When Cd3Na14O20Sb4 in P1 is calculated with r2SCAN meta-GGA, the unit cell volume is 502.2 Å³ and the number of formula units Z is 1.